First-principles data

| formula | space group | system | theory | remark | result |
|---|---|---|---|---|---|
| Be₂Cd₃Se₂Te₃ | R3m | - | HLE16 | - | effective mass of electrons 0.21 m_0 |
| wurtzite GaN | P6₃mc | complex formed by interstitial N and an In-for-Ga substitution | HSE | shallow levels aren't counted | highest stable charge state 2 e |
| Ag₄CaP₂ | R3̄m | - | GGA-PBEsol | - | C33 100.8 GPa; C44 25.79 GPa; Poisson's ratio (Hill) 0.363; longitudinal acoustic velocity (polycrystalline average) 4.032 km s⁻¹; transverse elastic wave velocity in the polycrystal 1.870 km s⁻¹; elastic Debye temperature θD 239.1 K |
| Fe₅O₄F₈ | Cmmm | - | r2SCAN+U shifted to the HSE06 gap | - | calculated onset energy in excess of the band gap Eg 0.42 eV; photon energy at which the direct absorption coefficient reaches 10 μm⁻¹ 2.57 eV; α at 589 nm (direct transitions only) 0.00 per μm; photovoltaic efficiency limit of a 0.5 μm film from direct optical transitions 9.1 % |